Calculated properties

compound, symmetry, functional, result
Pb2Mg2SSe3, P4mm, HSE06, unit-cell volume (8 atoms) 197.8 Å³
tetragonal Rb2NaMnF6, "I4/mmm, no. 139", r²SCAN, unit cell volume 300.2 Å³; number of atoms in the cell 20